Calculated properties

Calculations on zinc orthostannate (Zn2SnO4) (Cmmm, #65) with SevenNet-0 (machine-learned potential) yield an E_f of -1.5 eV per atom.
Calculations on Ta7Co (Pm-3) with MS2 yield a calculated E_g of 0.0 eV.
Calculations on Mn2Al3Si (Fd-3m) with r²SCAN yield a nearest-neighbour Mn–Si distance of 2.41 Å and a nearest-neighbour Mn–Al distance of 2.54 Å.
Calculations on N4 Th1 Y3 (Pm-3m, #221) with r²SCAN yield a shear modulus G of 114 GPa and a Young modulus of 280 GPa.
With r2SCAN+U, we obtain for Ca1 Cu1 Ge2 O6 (C2/c, #15) (remark: without LO-TO splitting) a highest-frequency Γ mode without LO–TO splitting of 844 cm^-1.
With r²SCAN, we obtain for Nb2Ni3Ir3 (Pmmm) a 450 nm reflectance of 62 %, a 550 nm reflectance of 64 %, a 633 nm reflectance of 64 % and a 650 nm reflectance of 64 %.
Calculations on Fe1 O6 Ru1 Sr2 (Fm-3m, #225) with r2SCAN+U yield a separation of the two highest valence bands in the VBM spin channel of 0.02 eV.
With r²SCAN, we obtain for Ge1 S4 Si1 (I-4, #82) an ε_∞ of 5.15, an ionic contribution to the dielectric constant of 2.48, a refractive index of 2.27, a Δn of 0.042, a reflectance in the transparent region below the gap of 0.151 and an electronic polarizability of 19.4 Å³ per formula unit.
With r²SCAN, we obtain for Pd9 Sc1 Zn2 (P4/mmm, #123) a V_zz at the Sc nucleus of -0.36 ×10²¹ V/m², an asymmetry parameter of the electric field gradient at Sc of 0.00, an absolute value of the nuclear quadrupole coupling constant of scandium of 1.90 MHz, a highest NQR transition frequency for Sc of 0.406 MHz and a V_zz at the Zn nucleus of 0.02 ×10²¹ V/m².
With r²SCAN, we obtain for CaLuO(BO3) (Pnma) an isochoric specific heat capacity (298 K) of 0.420 kJ/(kg K).
Calculations on Cu8 Hf1 In3 (R3m, #160) with r²SCAN yield an elastic tensor component C11 of 212 GPa, an elastic tensor component C12 of 97.9 GPa, an elastic tensor component C13 of 85.4 GPa, an elastic tensor component C33 of 223 GPa, an elastic tensor component C44 of 54.7 GPa and an elastic tensor component C14 of -8.9 GPa.
Calculations on the (101) surface of TaO2 (I41/a) with r²SCAN (remark: perhaps lowered by a distortion) yield a surface energy γ of 1.3 J/m^2.
Calculations on Au2 Ca7 Pd2 (Imm2, #44) with r²SCAN yield an interband part of Im ε(ω) at a photon energy of 3 eV of 4.6 and an interband part of Im ε(ω) at a photon energy of 5 eV of 3.9.
With r²SCAN, we obtain for ScPtSi2 (Cmcm) an elastic tensor component C11 of 173 GPa, an elastic tensor component C12 of 88.3 GPa, an elastic tensor component C13 of 109 GPa, an elastic tensor component C22 of 281 GPa, an elastic tensor component C23 of 151 GPa and an elastic tensor component C33 of 191 GPa.
With r²SCAN, we obtain for the Ga 2p core level of CuAu-ordered GaAs0.5P0.5 (reference: gallium, in space group 64) an E_B measured from E_VBM of 1116.59 eV, a ΔBE of 0.19 eV, an initial-state CLS of -0.42 eV and a final-state contribution to the CLS of 0.61 eV.
With r²SCAN, we obtain for Pd1 Se1 Sn1 (P213, #198) a nearest-neighbour Pd–Se distance of 2.60 Å and a nearest-neighbour Pd–Sn distance of 2.66 Å.